Compound  Symmetry  Theory  Result
SnCuGe  F-43m, No. 216  HSE06 hybrid DFT  volume of the conventional unit cell (12 atoms) 238.8 Å³
CdAl2GeSbAs3  Cm, No. 8  OFR2  volume of the conventional unit cell 402.4 Å³; number of atoms in the cell 16; volume per atom 25.15 Å³